When Y3Fe2AlSi2 [Cmcm] (double counting: fixed, kelvin: 600) is calculated with PBEsol+DMFT at 600 K with a fixed double counting, the magnetic ions' share of the states at the poorer edge of the gap by DMFT, taken as 0 if there is no gap or a wide band sets it is 0.0 %.
When technetium [P-3m1] is calculated with DFT (LDA), the density is 11.77 g/cm³ and the states at Fermi level is 1.05 per eV per atom. In the lab, Tc (P63/mmc) shows a density of 11.5 g/cm³ (at STP).